Simulation summary

DFT (r2SCAN) run on FeNi5P in P4/mmm finished: volume = 11.2 Å³ per atom
r²SCAN+rVV10 run on monoclinic AuBa6P3 in P21/m finished: volume = 38.6 Å³ per atom
DFT (r2SCAN) run on tetragonal AcSF in P4/nmm finished: volume = 21.1 Å³ per atom
PET-OMAD-S (machine-learned potential) run on Sc2HfGaC in P4/mmm finished: volume = 17.2 Å³ per atom